DFT results

## a-(SnO2)0.75(ZnO)0.25
r2SCAN+rVV10 results
remark: a learned potential made the glass
density (d): 6.434 g/cc
Young's modulus E: 126.969 GPa
mean coordination of the cations: 5.523
bond length averaged over all bonds: 2.054 angstrom
ΔE_form: -1.716 eV/atom

## Cs2AgCdCl5 (Cmc21)
r2SCAN+rVV10 results
Vzz at the Ag nucleus: 11.0 ×10²¹ V/m²
quadrupole asymmetry parameter for silver: 0.64
Vzz at the Cd nucleus: -6.62 ×10²¹ V/m²
quadrupole asymmetry parameter for cadmium: 0.87

## Cu2MgSiTe4 (I-4)
PBEsol results
formation enthalpy: -0.2 eV/atom

## Ba3PbBr8 (I4/mmm)
r2SCAN+rVV10 results
avg. Bader vol. (Ba): 27.4 Å3
avg. Bader vol. (Pb): 25.6 Å3
avg. Bader vol. (Br): 38.7 Å3

## YRu4Sb12 (Im-3)
r²SCAN results
mean Bader charge on yttrium atoms: 1.76 e
mean Bader charge on ruthenium atoms: -0.54 e
mean Bader charge on antimony atoms: 0.03 e

## LaCu2SiP (I4mm)
r²SCAN results
interband ε2 at 3 eV: 16
interband ε2 at 5 eV: 7.7

## SrPtSb2 (Cmcm)
r2SCAN+rVV10 results
volume per atom: 27 Å³/atom

## Sr2CePaO6 (P21/c)
r²SCAN results
Vzz at the Sr nucleus: -6.19 ×10²¹ V/m²
quadrupole asymmetry parameter for strontium: 0.55
Sr quadrupolar coupling constant CQ (absolute value): 45.7 MHz
highest Sr NQR frequency: 7.42 MHz

## Mo2WRu3Ni6 (C2/m), -2.4% biaxial strain in the (001) plane
HISS results
electronic DOS in a window of about ±0.4 eV centered on the Fermi energy: 0.479 states/eV per atom
E(ε) − E(0): 27.86 meV atom⁻¹
mean biaxial stress (tension positive): -16.21 GPa

## Zr3Ru (P4/mmm)
r²SCAN results
Vzz at the Ru nucleus: -1.15 ×10²¹ V/m²
quadrupole asymmetry parameter for ruthenium: 0.00
Ru quadrupolar coupling constant CQ (absolute value): 12.8 MHz
highest Ru NQR frequency: 3.85 MHz

## Pr4Ga2O9 (P21/c), Pr vacancy, site 4e at 0.17 0.62 0.57
r2SCAN with HSE06 band edges results
remark: further charges may be stable; 4f levels left out
(2+/+) charge transition level above the VBM: 1.16 eV
(2+/+) charge transition level below the CBM: 4.00 eV
(+/0) charge transition level above the VBM: 1.36 eV
(+/0) charge transition level below the CBM: 3.80 eV
(0/−) charge transition level above the VBM: 1.77 eV
(0/−) charge transition level below the CBM: 3.39 eV

## AuHfTiO5 (P2/m)
r2SCAN+U results
theoretical density: 8.26 g/cc
energy above the lowest-energy combination of other phases: 58 meV atom⁻¹

## CaYAgTeSe2 (Cmcm)
r2SCAN+rVV10 results
me*: 0.78 mₑ

## ordered Hf0.5Zr0.5As (P63mc)
r²SCAN results
interband ε2 at 0.5 eV: 49
interband ε2 at 0.75 eV: 40
interband ε2 at 1 eV: 34
interband ε2 at 1.25 eV: 32
interband ε2 at 1.5 eV: 28
interband ε2 at 2 eV: 16

## (11-20) LiBaP surface (P-6m2), 17.5 Å film
HSE06 results
surface electron affinity: 1.8 eV

## Bi2Sb4STe8 (Cm), two-dimensional structure, 1 layer
r2SCAN+rVV10 results
VBM depth below vacuum: 5.2 eV

## (11-22) Cr2VTe3 surface (P63/mcm)
r2SCAN+rVV10 results
electron work function: 4.2 eV

## a-Si36.36N18.18O45.45 (at.%), Te_Si
HSE06 results
remark: this method failed its lab check in oxides; a learned potential made the glass; HSE06 spreads holes too much in silica; the carrier often lies away from the defect
standard deviation of the (+1/0) trap level above EV among sites: 0.08 eV

## Ni8Ge2B3 (Pmmn)
r²SCAN results
unscreened free-electron (Drude) plasma energy: 2.84 eV
smallest eigenvalue of the unscreened plasma frequency tensor: 2.62 eV
ħω of the lowest plasmon: 22.03 eV
localised surface plasmon Q factor (−ε1/ε2) for 633 nm light: 0.09
opaque-surface solar absorptance α_sol: 42 %
luminous transmittance T_lum for a 10 nm thin film: 22 %

## wurtzite gallium mononitride, v_Ga–Mg_Ga pair
r²SCAN results
remark: Mg_Ga–v_Ga(-4) may not be converged; Mg_Ga–v_Ga can rearrange into a lower defect
(3−/4−) charge transition level above the VBM: 2.56 eV

## Li4TbDy3Te8 (R-3m)
r2SCAN+rVV10 results
me* (∥ ab): 0.36 mₑ
electron effective mass along the c axis: 0.49 mₑ

## K3Sr3Zn (Imm2)
r²SCAN results
magnetic moment per atom: 0.0 μ_B/atom

## CaTi3O7 (Pnma)
r²SCAN results
formation enthalpy: -3.3 eV/atom

## V6CrMo4In (Imm2)
r2SCAN+rVV10 results
volume per atom: 14 Å³/atom

## SrB2C2 (I4/mcm)
HSE06 results
me*: 0.77 mₑ

## BaSn2Ge2 (I4/mmm), neutral v_Ba, 25-atom cell
HSE12 results
electronic DOS in a window of about ±0.4 eV centered on the Fermi energy: 0.335 states/eV per atom

## BaBi2Al2O7 (R32), -3% uniaxial strain along [0001]
SevenNet-0 (machine-learned potential) results
volume per atom: 18 Å³/atom

## alpha-titanium nitride bromide (Pmmn), v_Ti, in equilibrium with the phases into which the crystal would decompose
r2SCAN+rVV10 with HSE06 band edges results
E_form at the VBM (q = -3): 9.14 eV
E_form at the VBM (q = -4): 9.25 eV

## BaSnZnSb2 (Cc), Se_Sb (8-fold site), 1 in 12
PBEsol results
electronic DOS in a window of about ±0.4 eV centered on the Fermi energy: 0.230 states/eV per atom

## Mn3RhP2 (Pmc21)
r²SCAN results
volume per atom: 13 Å³/atom

## Ca2Ni6P5 (I4/mmm)
r²SCAN results
avg. Bader vol. (Ca): 11.7 Å3
avg. Bader vol. (Ni): 11.6 Å3
avg. Bader vol. (P): 16.5 Å3

## K2InPuCl6 (P21/c)
r2SCAN+rVV10 results
separation of the two highest valence bands in the VBM spin channel: 0.00 eV
splitting between the highest spin-up and highest spin-down valence states: 0.92 eV